Formula  Symmetry  Case  Theory  Remark  Result
YAg₂SbSe₄  P2/m  -  r2SCAN  -  static εr 107.0
Ti3FeRh2  P4/mmm  -  HSE06  -  atomic volume 14.0 Å3/atom
RbNaTiO₃  C2/c  conduction-band electrons  r2SCAN + spin-orbit coupling  -  thermoelectric power (TEP) at room temperature with doping of 1e+18 per cubic centimetre -618 μV/K; thermoelectric power (TEP) at room temperature with doping of 1e+19 per cubic centimetre -420 μV/K; thermoelectric power (TEP) at room temperature with doping of 1e+20 per cubic centimetre -231 μV/K; thermoelectric power (TEP) at room temperature with doping of 1e+21 per cubic centimetre -83 μV/K
VTaCTe₂  P3m1  -  rev-vdW-DF2  doubtful: it includes the strain energy of another functional's geometry  ΔEf -0.43 eV atom⁻¹
FePd₈Al₂  C2/m  -  r2SCAN  -  average Bader volume of Fe 11.2 Å³; average Bader volume of Pd 17.1 Å³; average Bader volume of Al 5.9 Å³
GaNbF₆  P312  -  r2SCAN  -  gallium electric field gradient (Vzz) -1.28 ×10²¹ V/m²; asymmetry parameter of the electric field gradient at Ga 0.00; absolute value of eQV_zz/h at the gallium nucleus 5.28 MHz; highest pure quadrupole resonance frequency of gallium 2.64 MHz; niobium electric field gradient (Vzz) -1.53 ×10²¹ V/m²; asymmetry parameter of the electric field gradient at Nb 0.00
SrTeSe₂  Pm  -  r2SCAN  -  powder d_eff 420 pm/V; largest second-harmonic generation d coefficient for all-parallel polarisations 695 pm/V; Miller's rule coefficient Δ 0.383 pm/V
Sr₂FeSbO₆  I4/m  (100) facet, terminated by 2 O, with Sr₂FeSbO₂ beneath  r2SCAN+U  -  local magnetic moment of the topmost Fe atoms 3.65 μB
a-B₂O₃-GeO₂-SiO₂ (28.2 mol% B₂O₃ and 25.6 mol% SiO₂, balance GeO₂)  -  -  r2SCAN+rVV10  a learned potential made the glass  Cahill–Pohl κ_min at room temperature 0.76 W/(m·K); high-temperature k_min from the Cahill model 0.82 W/(m·K); longitudinal sound velocity vl 3.99 km/s; shear wave speed 2.37 km/s
tetragonal CuInSe₂(110) on top of cubic BeTe(110)  -  -  r2SCAN+rVV10 with HSE06 band edges  -  valence-band edge of CuInSe₂ above that of BeTe -0.09 eV
SrCaN₄  C2  uniaxial strain ε = -1% along [010]  PBEsol  -  lowest ω_opt(Γ) (< 0 if imaginary) 142.3 cm-1
KSrVO4  P212121  -  r2SCAN  -  Pugh ratio (K/G) 1.81; longitudinal acoustic velocity 5.45 km/s; transverse sound velocity 3.07 km/s; average elastic wave velocity vm 3.42 km/s; Debye temperature (ΘD) 409 K; minimum lattice thermal conductivity κ_min 1.0 W/(m·K)
Li₄YAs₂  R3̄m  (101̄7) facet  r2SCAN  -  vacuum work function 3.37 eV
La₂Ir₃ZnGe₄  P4̄m2  -  r2SCAN  -  density of states at the Fermi level 0.56 per eV per atom
Ni3Sb  Pm-3m  -  r2SCAN  -  absorption cross section per unit volume of a small sphere in water from 400 to 700 nm 20 μm²/μm³; absorption cross section per unit volume of a small sphere in water from 700 to 1350 nm 3.2 μm²/μm³
CoPd3  I4/mmm  -  r2SCAN + spin-orbit coupling  -  Co orbital magnetic moment (spin quantization axis along c) 0.125 μB; cobalt orbital moment m_orb for S ∥ a 0.092 μB
C15 TiCo₂  Fd3̄m  phosphorus dissolved at low concentration  r2SCAN  it replaces Co  heat of solution ΔH_sol at the solubility limit 0.97 eV; solute-induced volume change -2.5 Å³ per solute atom
Ba3Mn2PtO9  R-3m  -  r2SCAN+U  -  magnetization M 0.00 Bohr magnetons per atom
Ni₉ZnAs₂  I4/mmm  -  r2SCAN  -  average Bader volume of Ni 10.6 Å³; average Bader volume of Zn 10.4 Å³; average Bader volume of As 14.1 Å³
KNi2AlO6  P-31m  Co on Ni's site  r2SCAN, against HSE06's band edges  -  donor ionization energy ΔED from the conduction band edge 2.38 eV; acceptor ionization energy 2.48 eV; depth of the deepest CTL from the closest band edge 0.89 eV
LaFe2SnO6  P1  -  r2SCAN+U  -  E_hull 86 meV per atom; theoretical density 6.24 g/cm³; energy of formation including the spin-orbit interaction -2.233 eV atom⁻¹
YZnPO  R3̄m  vacancy on the P sublattice  r2SCAN with HSE06 band edges  -  unpaired-spin count for q = +1 0.00; unpaired-spin count for q = -1 0.00; unpaired-spin count for q = -2 1; unpaired-spin count for q = -3 0.00
CsLiPdF₆  P312  -  r2SCAN + spin-orbit coupling  -  spin splitting ΔEVB 23 meV; conduction-band spin splitting 3 meV
Ca₃HfZr₂N₆  C2/m  vacancy on the Zr sublattice  r2SCAN with HSE06 band edges  further charges may be stable  (+2/−3) CTL above the VBM 0.85 eV; (+2/−3) CTL below the CBM 0.56 eV; (−3/−4) CTL above the VBM 0.86 eV; (−3/−4) CTL below the CBM 0.55 eV